Calculated properties

orthorhombic Ga₃Te₃I (Pnma)
functional: HSE06
calculated E_gap: 1.96 eV

monoclinic Ba₃Mg₂Bi₂Sb₂ (barium magnesium bismuth antimonide) (C2/m)
functional: HSE06
calculated energy gap including spin-orbit interaction: 0.00 eV

Ca8PdN4 (F-43m)
functional: r²SCAN
E above hull: 82 meV per atom
crystal binding energy relative to isolated atoms: 3.88 eV/atom
ρ_calc: 2.75 g/cm^3

orthorhombic Ca₄AsNTe (Cmcm)
functional: r²SCAN + spin-orbit coupling
energy separation between the VBM and the split-off band: 0.21 eV
SOC-induced valence-band spin splitting: 0.00 meV
linear-in-k valence-band spin-splitting parameter: 0.00 eV Å
conduction-band spin splitting: 0.00 meV
spin-splitting strength α in the conduction band: 0.00 eV Å

monoclinic dithallium tritelluride (C2/c), (001) slab, terminated by half a plane of Te over Te and Tl
functional: r²SCAN+rVV10
mean of the two principal surface stresses (tension positive): 0.3 N/m

TiNiSnS₃ (titanium nickel tin sulfide), freestanding sheet
functional: r²SCAN
lattice parameter a: 3.494 Å
cell length b: 9.645 Å
height difference Δz between the highest and lowest atoms: 5.701 Å

Sr3Sc(BO3)3 (R-3), at 300 K
functional: r²SCAN
upper cut-off frequency enclosing 50% of the integrated spectral thermal conductivity κ(ω): 57 cm^-1
upper cut-off frequency enclosing 90% of the integrated spectral thermal conductivity κ(ω): 225 cm^-1

tetragonal intermetallic ZrPd (P4/nmm)
functional: PET-MAD-S 1.6 (machine-learned potential)
remark: without LO-TO splitting
highest phonon wavenumber at q = 0 (without LO–TO splitting): 172 cm^-1

orthorhombic Sr₂Sn₃Ge (strontium tin germanide) (Imm2)
functional: r²SCAN
plasma frequency: 4.70 eV
root mean square (RMS) electron velocity on the Fermi surface: 8.80 ×10⁵ m/s
ρ0 × λ: 20.3 ×10⁻¹⁶ Ω m²
minimum plasma frequency: 3.65 eV
maximum plasma frequency: 5.89 eV
electrical resistivity times electron mean free path (ρ·λ) for transport along the best axis: 14.1 ×10⁻¹⁶ Ω m²

cubic intermetallic MgHfCoIr (F-43m), recoil-free γ-ray resonance absorption by iridium-193
functional: r²SCAN
Ir isomer shift relative to Ir metal: 1.51 mm/s

cubic intermetallic La₁₂Fe₆In (Im-3)
functional: r²SCAN
formation energy per atom: 0.07 eV/atom

cubic intermetallic FeCoAl₂ (Fm-3m), 5 GPa
functional: MS2
volume per atom: 11.2 A^3/atom